We ran HSE12s on CoAgPtNiAl4 (Pmmm) (remark: doubtful: it relaxed to a cell whose proportions differ from the given one's by over 8%; another spin order may be lower) and found that its total spin moment is 1.91 μB/formula unit. We ran r²SCAN+rVV10 on Te4S5 (C2) and found that its total spin moment is 0.00 μB/formula unit. We ran r²SCAN+rVV10 on Sr6Ca2YO9 (R-3) and found that its total spin moment is 0.00 μB/formula unit. When MnP2O7 (Pa-3) is calculated with r²SCAN+U, the total spin moment is 3.0 μB/formula unit. When Hf3Os3GeAs2 (P-62m) is calculated with r2SCAN, the total spin moment is 0.00 μB/formula unit. When LaNi4Al (P-6m2) is calculated with r2SCAN, the total spin moment is 0.00 μB/formula unit. When pyrochlore Sm2Ti2O7 is calculated with r2SCAN (remark: 4f moments left out), the total spin moment is 0.00 μB/formula unit. We ran r2SCAN on SrTa2O6 (P-31m) and found that its total spin moment is 0.00 μB/formula unit. We ran r2SCAN on ScAuGe (F-43m) and found that its total spin moment is 0.00 μB/formula unit. When Zn2SnGeN4 (Pmn2_1) is calculated with r2SCAN, the total spin moment is 0.00 μB/formula unit. When LaSbSiO6 (P-31c) is calculated with r2SCAN, the total spin moment is 0.00 μB/formula unit. When CsTlF4 (P4/mmm) is calculated with r2SCAN, the total spin moment is 0.00 μB/formula unit. We ran r2SCAN on Os2B3 (P6_3/mmc) and found that its total spin moment is 0.00 μB/formula unit. When HfZr5N6 (C2/m) is calculated with r2SCAN, the total spin moment is 0.00 μB/formula unit. When LuGa3O6 (Pna2_1) is calculated with r²SCAN+rVV10, the total spin moment is 0.00 μB/formula unit. We ran r²SCAN+rVV10 on RbLi2Sb (Fm-3m) and found that its total spin moment is 0.00 μB/formula unit. When LaCe5N6 (C2/m) is calculated with r2SCAN, the total spin moment is 3.35 μB/formula unit. We ran HSE06 on NaAl(CO3)2 (R32) and found that its total spin moment is 0.00 μB/formula unit. When Tc5Co6Al (Cmmm) is calculated with r2SCAN, the total spin moment is 15.82 μB/formula unit. When MnFeB (Cmcm) is calculated with r2SCAN, the total spin moment is 4.64 μB/formula unit. We ran r2SCAN on MgBe2Te3 (Cmc2_1) and found that its total spin moment is 0.00 μB/formula unit. When Sr2SnRuO6 (C2/m) is calculated with optB88-vdW (remark: another spin order may be lower), the total spin moment is 1.99 μB/formula unit. We ran r2SCAN on Co2Ni4Cu (I4/mmm) and found that its total spin moment is 6.38 μB/formula unit. When YNiAs (P6_3/mmc) is calculated with PBE, the total spin moment is 0.00 μB/formula unit. When Sr2Al2Se5 (Pbca) is calculated with r2SCAN, the total spin moment is 0.00 μB/formula unit. We ran r²SCAN+rVV10 on Sr2Hf3Zn7 (R-3m) (remark: the magnetic order is undecided) and found that its total spin moment is 0.34 μB/formula unit. We ran r2SCAN on AmZrF6 (Cmme) and found that its total spin moment is 7.00 μB/formula unit. When Li2Eu3Ni6 (Im-3m) is calculated with PBE+U (remark: another spin order may be lower), the total spin moment is 21.44 μB/formula unit. We ran HSE06 on MgPt2Co (C2/m) (remark: another spin order may be lower) and found that its total spin moment is 2.69 μB/formula unit. When SrHgGeSe4 (Ama2) is calculated with r²SCAN+rVV10, the total spin moment is 0.00 μB/formula unit. We ran r2SCAN on HfV4S8 (P6_3/mmc) and found that its total spin moment is 0.00 μB/formula unit. We ran r2SCAN on Zn2GeS4 (I-42m) and found that its total spin moment is 0.00 μB/formula unit.